Computed values

Q: What does DFT-PBE give for Mo₃InTe₃ (P6₃/m, #176)?
A: The calculated energy gap between occupied and unoccupied states is 0.000 eV.

Q: What does HSE03 give for S substituting for Te in Sb3TeSe2 (P-3m1) (1 in 8)?
A: The calculated energy gap between occupied and unoccupied states is 0.154 eV.

Task: estimate the DFT-PBE result for a carbon atom occupying a nitrogen lattice site (site 3 of 8) in Si₅GeN₈ (Pm, #6) (site fraction 1/16) (remark: doubtful).
Answer: calculated energy gap between occupied and unoccupied states 0.722 eV

Task: estimate the DFT-r2SCAN result for a neutral missing tin atom (next to 4 Ge) in Sn₂Ge₇Si₃ (P3m1, #156) (36-atom simulation cell) (remark: doubtful: the moment doesn't fit the electron count, so bands are partly filled on this k-mesh).
Answer: calculated energy gap between occupied and unoccupied states 0.000 eV